Crystal & Space group & Functional & Remark & Result \\
\hline
CaSnSr & Pnma, #62 & r²SCAN+SOC & The undoped crystal's own electrons and holes change the coefficient by 10 μV/K or more up to 10¹⁸ per cm³ at 600 K and up to 10¹⁹ at 900 K, and the second set's often at heavier doping and lower temperature too. Those values, of which some even have their sign reversed, hang on the gap, and on giving electrons and holes the same relaxation time. r2SCAN usually makes a gap too narrow. HSE06 gives these bands a gap of 0.64 eV & intrinsic Seebeck coefficient at 300 K with DOS scattering -825 uV/K; intrinsic Seebeck coefficient at 600 K with DOS scattering -448 uV/K; intrinsic Seebeck coefficient at 900 K with DOS scattering -303 uV/K \\
Ag$_{3}$P$_{6}$Si$_{3}$Sn$_{2}$ & I$\bar{4}$3m, #217 & HSE06+SOC & - & intrinsic Seebeck coefficient at 300 K with DOS scattering -716 uV/K; intrinsic Seebeck coefficient at 600 K with DOS scattering -262 uV/K; intrinsic Seebeck coefficient at 900 K with DOS scattering -76 uV/K \\
Ag$_{2}$BaS$_{2}$Se$_{2}$Si & C2, #5 & HSE06+SOC & - & intrinsic Seebeck coefficient at 900 K with DOS scattering -438 uV/K \\
La$_{3}$N$_{5}$W & I4/mcm, #140 & r²SCAN+SOC & The undoped crystal's own electrons and holes change the coefficient by 10 μV/K or more up to 10¹⁸ per cm³ at 900 K, and the second set's often at heavier doping and lower temperature too. Those values hang on the gap, and on giving electrons and holes the same relaxation time. r2SCAN usually makes a gap too narrow. HSE06 gives these bands a gap of 1.57 eV & intrinsic Seebeck coefficient at 600 K with DOS scattering 218 uV/K; intrinsic Seebeck coefficient at 900 K with DOS scattering 162 uV/K \\
Ba$_{2}$In$_{2}$O$_{5}$ & P4/mmm, #123 & r²SCAN+SOC & The undoped crystal's own electrons and holes change the coefficient by 10 μV/K or more up to 10¹⁸ per cm³ at 600 K and up to 10¹⁹ at 900 K, and the second set's often at heavier doping and lower temperature too. Those values, of which some even have their sign reversed, hang on the gap, and on giving electrons and holes the same relaxation time. r2SCAN usually makes a gap too narrow. HSE06 gives these bands a gap of 1.45 eV & intrinsic Seebeck coefficient at 600 K with DOS scattering -600 uV/K; intrinsic Seebeck coefficient at 900 K with DOS scattering -400 uV/K \\
ZrCuSiAs-type AsLaOZn & P4/nmm, #129 & r²SCAN+SOC & The undoped crystal's own electrons and holes change the coefficient by 10 μV/K or more up to 10¹⁸ per cm³ at 900 K, and the second set's often at heavier doping and lower temperature too. Those values hang on the gap, and on giving electrons and holes the same relaxation time. r2SCAN usually makes a gap too narrow. HSE06 gives these bands a gap of 1.21 eV & intrinsic Seebeck coefficient at 600 K with DOS scattering -591 uV/K; intrinsic Seebeck coefficient at 900 K with DOS scattering -426 uV/K \\
Au2SbS2 & C2/m & r²SCAN+SOC & The undoped crystal's own electrons and holes change the coefficient by 10 μV/K or more up to 10¹⁸ per cm³ at 600 K and up to 10¹⁹ at 900 K, and the second set's often at heavier doping and lower temperature too. Those values, of which some even have their sign reversed, hang on the gap, and on giving electrons and holes the same relaxation time. r2SCAN usually makes a gap too narrow. HSE06 gives these bands a gap of 1.18 eV & intrinsic Seebeck coefficient at 600 K with DOS scattering -612 uV/K; intrinsic Seebeck coefficient at 900 K with DOS scattering -463 uV/K \\
GaTe & R3m, #160 & HSE06+SOC & - & intrinsic Seebeck coefficient at 600 K with DOS scattering 299 uV/K; intrinsic Seebeck coefficient at 900 K with DOS scattering 186 uV/K \\
AlCu$_{2}$GaS$_{4}$ & I$\bar{4}$2m, #121 & r²SCAN+SOC & - & intrinsic Seebeck coefficient at 900 K with DOS scattering -710 uV/K \\
Hg$_{4}$SeTe$_{3}$ & Pmn2$_{1}$, #31 & r²SCAN+SOC & The undoped crystal's own electrons and holes change the coefficient by 10 μV/K or more up to 10¹⁹ per cm³ at 300 K, up to 10²⁰ at 600 K and up to 10²⁰ at 900 K, and the second set's often at heavier doping and lower temperature too. Those values, of which some even have their sign reversed, hang on the gap, and on giving electrons and holes the same relaxation time. r2SCAN usually makes a gap too narrow. HSE06 gives these bands no gap & intrinsic Seebeck coefficient at 300 K with DOS scattering -124 uV/K; intrinsic Seebeck coefficient at 600 K with DOS scattering -100 uV/K; intrinsic Seebeck coefficient at 900 K with DOS scattering -86 uV/K \\
Ag2W2O7 & P-1 & r²SCAN+SOC & - & intrinsic Seebeck coefficient at 900 K with DOS scattering -887 uV/K \\
Ba$_{2}$HfS$_{5}$Zn & Cmc2$_{1}$, #36 & HSE06+SOC & - & intrinsic Seebeck coefficient at 900 K with DOS scattering -1026 uV/K \\
ZnSnAsP & I212121 & r²SCAN+SOC & The undoped crystal's own electrons and holes change the coefficient by 10 μV/K or more up to 10¹⁸ per cm³ at 900 K, and the second set's often at heavier doping and lower temperature too. Those values hang on the gap, and on giving electrons and holes the same relaxation time. r2SCAN usually makes a gap too narrow. HSE06 gives these bands a gap of 1.13 eV & intrinsic Seebeck coefficient at 600 K with DOS scattering -574 uV/K; intrinsic Seebeck coefficient at 900 K with DOS scattering -376 uV/K \\
SnSrTe$_{2}$ & P4/mmm, #123 & HSE06+SOC & - & intrinsic Seebeck coefficient at 300 K with DOS scattering 229 uV/K; intrinsic Seebeck coefficient at 600 K with DOS scattering 144 uV/K; intrinsic Seebeck coefficient at 900 K with DOS scattering 82 uV/K \\
molybdenite (MoS$_{2}$) & P6$_{3}$/mmc, #194 & r²SCAN+SOC & The undoped crystal's own electrons and holes change the coefficient by 10 μV/K or more up to 10¹⁸ per cm³ at 900 K, and the second set's often at heavier doping and lower temperature too. Those values hang on the gap, and on giving electrons and holes the same relaxation time. r2SCAN usually makes a gap too narrow. HSE06 gives these bands a gap of 1.46 eV & intrinsic Seebeck coefficient at 600 K with DOS scattering 729 uV/K; intrinsic Seebeck coefficient at 900 K with DOS scattering 511 uV/K \\
Co2PdNb4Se12 & C2/m & r²SCAN+SOC & The undoped crystal's own electrons and holes change the coefficient by 10 μV/K or more up to 10²⁰ per cm³ at 300 K, up to 10²¹ at 600 K and up to 10²¹ at 900 K, and the second set's often at heavier doping and lower temperature too. Those values, of which some even have their sign reversed, hang on the overlap, and on giving electrons and holes the same relaxation time. r2SCAN can close a real gap & intrinsic Seebeck coefficient at 900 K with DOS scattering -70 uV/K \\
AuBiSSe & R3m, #160 & r²SCAN+SOC & The undoped crystal's own electrons and holes change the coefficient by 10 μV/K or more up to 10¹⁹ per cm³ at 600 K and up to 10²⁰ at 900 K, and the second set's often at heavier doping and lower temperature too. Those values, of which some even have their sign reversed, hang on the gap, and on giving electrons and holes the same relaxation time. r2SCAN usually makes a gap too narrow. HSE06 gives these bands a gap of 0.71 eV & intrinsic Seebeck coefficient at 300 K with DOS scattering -632 uV/K; intrinsic Seebeck coefficient at 600 K with DOS scattering -307 uV/K; intrinsic Seebeck coefficient at 900 K with DOS scattering -202 uV/K \\
CdO$_{2}$Zn & Pmn2$_{1}$, #31 & HSE06+SOC & - & intrinsic Seebeck coefficient at 900 K with DOS scattering -790 uV/K \\
AlInSe$_{4}$Zn & I$\bar{4}$, #82 & r²SCAN+SOC & - & intrinsic Seebeck coefficient at 900 K with DOS scattering -995 uV/K \\
BaAg2TiS4 & I222 & HSE06+SOC & - & intrinsic Seebeck coefficient at 900 K with DOS scattering 714 uV/K \\
Ga$_{2}$Rh$_{2}$Sr & Fddd, #70 & HSE06+SOC & - & intrinsic Seebeck coefficient at 300 K with DOS scattering 101 uV/K; intrinsic Seebeck coefficient at 600 K with DOS scattering 73 uV/K; intrinsic Seebeck coefficient at 900 K with DOS scattering 41 uV/K \\
BaLi$_{2}$Mg$_{2}$Si$_{2}$ & R$\bar{3}$m, #166 & HSE06+SOC & - & intrinsic Seebeck coefficient at 300 K with DOS scattering -25 uV/K; intrinsic Seebeck coefficient at 600 K with DOS scattering -17 uV/K; intrinsic Seebeck coefficient at 900 K with DOS scattering -17 uV/K \\
AuCsH$_{3}$N & C2/c, #15 & r²SCAN+SOC & The undoped crystal's own electrons and holes change the coefficient by 10 μV/K or more up to 10¹⁸ per cm³ at 900 K, and the second set's often at heavier doping and lower temperature too. Those values hang on the gap, and on giving electrons and holes the same relaxation time. r2SCAN usually makes a gap too narrow. HSE06 gives these bands a gap of 1.08 eV & intrinsic Seebeck coefficient at 600 K with DOS scattering 63 uV/K; intrinsic Seebeck coefficient at 900 K with DOS scattering 41 uV/K \\
Al2CO & R-3m & HSE06+SOC & - & intrinsic Seebeck coefficient at 900 K with DOS scattering -954 uV/K \\
Ag$_{2}$CdGeS$_{4}$ & Pna2$_{1}$, #33 & r²SCAN+SOC & - & intrinsic Seebeck coefficient at 900 K with DOS scattering -692 uV/K \\
AlIn$_{3}$Sb$_{4}$ & I$\bar{4}$2m, #121 & r²SCAN+SOC & The undoped crystal's own electrons and holes change the coefficient by 10 μV/K or more up to 10¹⁸ per cm³ at 600 K and up to 10¹⁹ at 900 K, and the second set's often at heavier doping and lower temperature too. Those values, of which some even have their sign reversed, hang on the gap, and on giving electrons and holes the same relaxation time. r2SCAN usually makes a gap too narrow. HSE06 gives these bands a gap of 0.64 eV & intrinsic Seebeck coefficient at 300 K with DOS scattering -628 uV/K; intrinsic Seebeck coefficient at 600 K with DOS scattering -300 uV/K; intrinsic Seebeck coefficient at 900 K with DOS scattering -202 uV/K \\
AsBaSe$_{2}$ & C2, #5 & r²SCAN+SOC & - & intrinsic Seebeck coefficient at 900 K with DOS scattering -756 uV/K \\
OPSbSr$_{4}$ & I4mm, #107 & HSE06+SOC & - & intrinsic Seebeck coefficient at 900 K with DOS scattering -782 uV/K \\
O$_{2}$SSr$_{2}$TeZn$_{2}$ & P3m1, #156 & HSE06+SOC & - & intrinsic Seebeck coefficient at 900 K with DOS scattering -314 uV/K \\
Pb3O4 & Pbam & HSE06+SOC & - & intrinsic Seebeck coefficient at 900 K with DOS scattering 364 uV/K \\
BaAgAuGeSe4 & C2 & HSE06+SOC & - & intrinsic Seebeck coefficient at 600 K with DOS scattering 215 uV/K; intrinsic Seebeck coefficient at 900 K with DOS scattering 182 uV/K \\
AsGePZn & I2$_{1}$2$_{1}$2$_{1}$, #24 & HSE06+SOC & - & intrinsic Seebeck coefficient at 900 K with DOS scattering 69 uV/K \\